Computed values

With r2SCAN+rVV10, we obtain for the 121Sb Mössbauer spectrum of monoclinic SbSe2SnTe (P21/m, No. 11) an isomer shift against InSb (Sb) of -5.98 mm/s, a quadrupole coupling (Sb) of -0.93 mm/s, a field gradient Vzz (Sb) of 2.13 ×10²¹ V/m² and a field gradient's asymmetry (Sb) of 0.16.